Computed values

formula  space group  functional  remark  total magnetic moment per formula unit [μB]
TiHf$_3$Br$_{10}$I$_2$  Cm  HSE06+D3(BJ)  another spin order may be lower  2.00